First-principles data

* Li2AtBr (P3m1): DFT-HSE06 computed band gap 4.10 eV
* Ba₂LaTaO₆ (I4/m, #87): WC computed band gap 3.59 eV
* Ca₂ZrSnP₂N₂ (P2/m, #10): DFT-HSE06 computed band gap 0.00 eV
* Ba₃CeMgS₆ (R3̄c, #167): DFT-HSE06 computed band gap 2.21 eV
* Sc₃Pd₄Zn₂ (C2/m, #12): DFT-r2SCAN computed band gap 0.00 eV
* PtCuZn4 (C2/m): DFT (LDA) computed band gap 0.00 eV
* C₇H₆Bi₂ (P2₁, #4): HSE06+D3 computed band gap 1.79 eV
* InN₀.₉₆₇P₀.₀₃₃ (P6₃mc, #186), chemically disordered alloy: DFT-HSE06 computed band gap 0.61 eV